Calculated properties

When Rb2WBr2F4 [I4/mmm, No. 139] is calculated with r2SCAN+U+rVV10, the electrons per atom (filled shells, F 2p) is 5.6 and the band centre from the valence band top (filled shells, F 2p) is -4.77 eV.

When ordered CoPtGe0.5Si0.5 [P4mm, No. 99] is calculated with DFT-r2SCAN, the electrons per atom (filled shells, Co 3d) is 8.0, the band centre from the Fermi level (filled shells, Co 3d) is -2.09 eV, the electrons per atom (filled shells, Pt 5d) is 9.0, the band centre from the Fermi level (filled shells, Pt 5d) is -3.95 eV, the electrons per atom (filled shells, Ge 4s) is 1.4 and the band centre from the Fermi level (filled shells, Ge 4s) is -10.07 eV.

We ran DFT-r2SCAN on La2YRh4Sn3 [P-4m2, No. 115] and found that its electrons per atom (filled shells, Rh 4d) is 8.5, its band centre from the Fermi level (filled shells, Rh 4d) is -2.37 eV, its electrons per atom (filled shells, Sn 5s) is 1.3, its band centre from the Fermi level (filled shells, Sn 5s) is -7.95 eV, its electrons per atom (filled shells, Sn 5p) is 2.7 and its band centre from the Fermi level (filled shells, Sn 5p) is -2.90 eV.

We ran DFT-r2SCAN on lead chlorapatite (Pb5(PO4)3Cl) and found that its electrons per atom (filled shells, O 2p) is 5.0, its band centre from the valence band top (filled shells, O 2p) is -2.94 eV, its electrons per atom (filled shells, Cl 3p) is 5.5 and its band centre from the valence band top (filled shells, Cl 3p) is -1.75 eV.

When HfSiS [P4/nmm, No. 129] is calculated with DFT-r2SCAN, the electrons per atom (filled shells, Hf 5d) is 3.0, the electrons per atom (filled shells, Si 3p) is 2.9, the band centre from the Fermi level (filled shells, Si 3p) is -4.38 eV, the electrons per atom (filled shells, S 3p) is 4.6 and the band centre from the Fermi level (filled shells, S 3p) is -4.98 eV.

When CsInAl2Cl8 [R-3, No. 148] is calculated with r2SCAN+rVV10, the electrons per atom (filled shells, Cs 5p) is 6.0, the band centre from the valence band top (filled shells, Cs 5p) is -6.65 eV, the electrons per atom (filled shells, In 5s) is 2.0, the band centre from the valence band top (filled shells, In 5s) is -1.40 eV, the electrons per atom (filled shells, In 5p) is 0.6 and the electrons per atom (filled shells, Al 3p) is 1.5.

We ran DFT-r2SCAN on RuRhZnSb [F-43m] and found that its electrons per atom (filled shells, Ru 4d) is 7.8, its band centre from the Fermi level (filled shells, Ru 4d) is -2.71 eV, its electrons per atom (filled shells, Rh 4d) is 8.6, its band centre from the Fermi level (filled shells, Rh 4d) is -3.28 eV, its electrons per atom (filled shells, Zn 3d) is 10 and its band centre from the Fermi level (filled shells, Zn 3d) is -7.91 eV.

We ran r2SCAN+rVV10 on Rb2ZnP2Se6 [P-1, No. 2] and found that its electrons per atom (filled shells, Rb 4p) is 6.0, its band centre from the valence band top (filled shells, Rb 4p) is -10.43 eV, its electrons per atom (filled shells, Zn 3d) is 10, its band centre from the valence band top (filled shells, Zn 3d) is -6.48 eV, its electrons per atom (filled shells, P 3p) is 3.0 and its electrons per atom (filled shells, Se 4p) is 4.7.

When Na4Bi2O5 [P-1, No. 2] is calculated with DFT-r2SCAN, the electrons per atom (filled shells, Bi 6s) is 1.5, the band centre from the valence band top (filled shells, Bi 6s) is -8.51 eV, the electrons per atom (filled shells, Bi 6p) is 1.7, the band centre from the valence band top (filled shells, Bi 6p) is -3.15 eV, the electrons per atom (filled shells, O 2p) is 5.1 and the band centre from the valence band top (filled shells, O 2p) is -1.91 eV.

We ran r2SCAN+rVV10 on La2SnTe [R-3m, No. 166] and found that its electrons per atom (filled shells, La 5d) is 2.0, its band centre from the Fermi level (filled shells, La 5d) is -1.94 eV, its electrons per atom (filled shells, La 4f) is 0.1, its band centre from the Fermi level (filled shells, La 4f) is -1.31 eV, its electrons per atom (filled shells, Sn 5s) is 1.4 and its band centre from the Fermi level (filled shells, Sn 5s) is -6.38 eV.

When PdPt2Ga6 [P-3m1, No. 164] is calculated with DFT-r2SCAN, the electrons per atom (filled shells, Pd 4d) is 9.2, the band centre from the Fermi level (filled shells, Pd 4d) is -3.92 eV, the electrons per atom (filled shells, Pt 5d) is 8.9, the band centre from the Fermi level (filled shells, Pt 5d) is -4.04 eV, the electrons per atom (filled shells, Ga 4s) is 1.1 and the band centre from the Fermi level (filled shells, Ga 4s) is -6.75 eV.

When LaAcTh2As4 [P2/m, No. 10] is calculated with r2SCAN+rVV10, the electrons per atom (filled shells, La 5d) is 2.0, the electrons per atom (filled shells, La 4f) is 0.2, the band centre from the Fermi level (filled shells, La 4f) is -2.03 eV, the electrons per atom (filled shells, Ac 6d) is 2.1, the electrons per atom (filled shells, Ac 5f) is 0.4 and the band centre from the Fermi level (filled shells, Ac 5f) is -3.64 eV.

We ran DFT-r2SCAN on MgAu8In2 [C2/m, No. 12] and found that its electrons per atom (filled shells, Au 5d) is 9.7, its band centre from the Fermi level (filled shells, Au 5d) is -4.77 eV, its electrons per atom (filled shells, In 5s) is 1.3, its band centre from the Fermi level (filled shells, In 5s) is -6.06 eV, its electrons per atom (filled shells, In 5p) is 2.4 and its band centre from the Fermi level (filled shells, In 5p) is -4.23 eV.

When G-phase Zr6Co7Al16 is calculated with DFT-r2SCAN, the electrons per atom (filled shells, Zr 4d) is 3.2, the band centre from the Fermi level (filled shells, Zr 4d) is -2.00 eV, the electrons per atom (filled shells, Co 3d) is 8.0, the band centre from the Fermi level (filled shells, Co 3d) is -1.94 eV, the electrons per atom (filled shells, Al 3p) is 2.3 and the band centre from the Fermi level (filled shells, Al 3p) is -3.67 eV.

We ran DFT-r2SCAN on MoCoNi3 [Cm, No. 8] and found that its electrons per atom (filled shells, Mo 4d) is 5.4, its band centre from the Fermi level (filled shells, Mo 4d) is -3.31 eV, its electrons per atom (filled shells, Co 3d) is 7.7, its band centre from the Fermi level (filled shells, Co 3d) is -2.67 eV, its electrons per atom (filled shells, Ni 3d) is 8.8 and its band centre from the Fermi level (filled shells, Ni 3d) is -2.22 eV.

When MnIn2SnBr6 [P2_1/c, No. 14] is calculated with r2SCAN+U+rVV10, the electrons per atom (filled shells, Mn 3d) is 5.2, the band centre from the valence band top (filled shells, Mn 3d) is -3.98 eV, the electrons per atom (filled shells, In 5s) is 2.0, the band centre from the valence band top (filled shells, In 5s) is -2.30 eV, the electrons per atom (filled shells, In 5p) is 0.8 and the electrons per atom (filled shells, Sn 5s) is 1.9.

We ran DFT-r2SCAN on NiPd6Ga2 [Fmmm, No. 69] and found that its electrons per atom (filled shells, Ga 4p) is 2.1 and its band centre from the Fermi level (filled shells, Ga 4p) is -4.21 eV.

When Cs2AsS5 [P-1, No. 2] is calculated with r2SCAN+rVV10, the electrons per atom (filled shells, Cs 5p) is 6.0, the band centre from the valence band top (filled shells, Cs 5p) is -7.51 eV, the electrons per atom (filled shells, As 4s) is 1.4, the band centre from the valence band top (filled shells, As 4s) is -12.62 eV, the electrons per atom (filled shells, As 4p) is 2.8 and the electrons per atom (filled shells, S 3p) is 4.6.

When Sr5Ni2Bi [I4/mcm, No. 140] is calculated with DFT-r2SCAN, the electrons per atom (filled shells, Ni 3d) is 9.1, the band centre from the Fermi level (filled shells, Ni 3d) is -1.29 eV, the electrons per atom (filled shells, Bi 6s) is 1.9, the band centre from the Fermi level (filled shells, Bi 6s) is -10.86 eV, the electrons per atom (filled shells, Bi 6p) is 4.9 and the band centre from the Fermi level (filled shells, Bi 6p) is -2.40 eV.

We ran r2SCAN+U on CrVO3 [P1, No. 1] and found that its electrons per atom (filled shells, Cr 3d) is 4.1, its band centre from the valence band top (filled shells, Cr 3d) is -3.12 eV, its electrons per atom (filled shells, V 3d) is 3.1, its band centre from the valence band top (filled shells, V 3d) is -2.45 eV, its electrons per atom (filled shells, O 2p) is 5.0 and its band centre from the valence band top (filled shells, O 2p) is -4.60 eV.

We ran DFT-r2SCAN on Y3Mg2Ru [Cmmm] and found that its electrons per atom (filled shells, Y 4d) is 2.3, its band centre from the Fermi level (filled shells, Y 4d) is -1.52 eV, its electrons per atom (filled shells, Ru 4d) is 7.5 and its band centre from the Fermi level (filled shells, Ru 4d) is -1.82 eV.

When Ca3RhIn3Ge2 [P-62m, No. 189] is calculated with DFT-r2SCAN, the electrons per atom (filled shells, Ge 4s) is 1.5, the band centre from the Fermi level (filled shells, Ge 4s) is -8.10 eV, the electrons per atom (filled shells, Ge 4p) is 3.6 and the band centre from the Fermi level (filled shells, Ge 4p) is -1.93 eV.

When Rh5Ir2Pt [I4/mmm, No. 139] is calculated with DFT-r2SCAN, the electrons per atom (filled shells, Rh 4d) is 8.2, the band centre from the Fermi level (filled shells, Rh 4d) is -3.13 eV, the electrons per atom (filled shells, Ir 5d) is 7.8, the band centre from the Fermi level (filled shells, Ir 5d) is -3.90 eV, the electrons per atom (filled shells, Pt 5d) is 8.8 and the band centre from the Fermi level (filled shells, Pt 5d) is -3.87 eV.

When bromophenylboronic acid [P-1, No. 2] is calculated with r2SCAN+rVV10, the electrons per atom (filled shells, O 2p) is 4.9, the band centre from the valence band top (filled shells, O 2p) is -4.64 eV, the electrons per atom (filled shells, Br 4p) is 5.0 and the band centre from the valence band top (filled shells, Br 4p) is -2.11 eV.

When GdNi7O12 [Im-3, No. 204] is calculated with r2SCAN+U, the electrons per atom (filled shells, O 2p) is 5.0 and the band centre from the Fermi level (filled shells, O 2p) is -3.61 eV.

When YbYAl6(BO3)8 [R32, No. 155] is calculated with DFT-r2SCAN, the electrons per atom (filled shells, Al 3p) is 0.7, the band centre from the valence band top (filled shells, Al 3p) is -4.48 eV, the electrons per atom (filled shells, B 2p) is 1.0, the band centre from the valence band top (filled shells, B 2p) is -4.74 eV, the electrons per atom (filled shells, O 2p) is 5.0 and the band centre from the valence band top (filled shells, O 2p) is -2.98 eV.

We ran DFT-r2SCAN on ScFeZn [Imma, No. 74] and found that its electrons per atom (filled shells, Sc 3d) is 2.0, its band centre from the Fermi level (filled shells, Sc 3d) is -1.55 eV, its electrons per atom (filled shells, Fe 3d) is 6.8, its band centre from the Fermi level (filled shells, Fe 3d) is -2.29 eV, its electrons per atom (filled shells, Zn 3d) is 9.9 and its band centre from the Fermi level (filled shells, Zn 3d) is -7.28 eV.

When CaYCuTe3 [P2_1/m, No. 11] is calculated with r2SCAN+rVV10, the electrons per atom (filled shells, Y 4d) is 1.9, the electrons per atom (filled shells, Cu 3d) is 9.8, the band centre from the valence band top (filled shells, Cu 3d) is -2.35 eV, the electrons per atom (filled shells, Te 5s) is 1.8, the band centre from the valence band top (filled shells, Te 5s) is -11.18 eV and the electrons per atom (filled shells, Te 5p) is 4.9.

We ran r2SCAN+U+rVV10 on CuCdBr4 [P2_1/c, No. 14] and found that its electrons per atom (filled shells, Cu 3d) is 9.5, its band centre from the valence band top (filled shells, Cu 3d) is -3.32 eV, its electrons per atom (filled shells, Cd 4d) is 10, its band centre from the valence band top (filled shells, Cd 4d) is -7.40 eV, its electrons per atom (filled shells, Br 4p) is 5.5 and its band centre from the valence band top (filled shells, Br 4p) is -1.90 eV.

We ran DFT-r2SCAN on YSc2Ga4 [I4/mmm, No. 139] and found that its electrons per atom (filled shells, Ga 4p) is 2.3 and its band centre from the Fermi level (filled shells, Ga 4p) is -2.71 eV.

When Sr2AgIn8 [P4/mmm] is calculated with DFT-r2SCAN, the electrons per atom (filled shells, Ag 4d) is 9.7, the band centre from the Fermi level (filled shells, Ag 4d) is -5.58 eV, the electrons per atom (filled shells, In 5s) is 1.3, the band centre from the Fermi level (filled shells, In 5s) is -5.11 eV, the electrons per atom (filled shells, In 5p) is 2.1 and the band centre from the Fermi level (filled shells, In 5p) is -2.60 eV.

When Zn4Ta2O9 [P-1, No. 2] is calculated with DFT-r2SCAN, the electrons per atom (filled shells, Zn 3d) is 9.9, the band centre from the valence band top (filled shells, Zn 3d) is -4.47 eV, the electrons per atom (filled shells, Ta 5d) is 2.3, the band centre from the valence band top (filled shells, Ta 5d) is -4.15 eV, the electrons per atom (filled shells, O 2p) is 5.1 and the band centre from the valence band top (filled shells, O 2p) is -2.83 eV.